First-principles data

r2SCAN gives rock-salt MgSe (space group Fm-3m) a band edge's slope at 300 K (valence edge at a fixed lattice) of 0.34 meV/K, a band edge's zero point shift (valence edge at a fixed lattice) of 98 meV and a band edge's shift at 300 K (valence edge at a fixed lattice) of 162 meV.